First-principles data

We ran DFT-r2SCAN on CaMgP2O7 [P-1] and found that its average self-force constant of Ca is 120 N/m, its average self-force constant of Mg is 135 N/m, its average self-force constant of P is 1050 N/m and its average self-force constant of O is 368 N/m.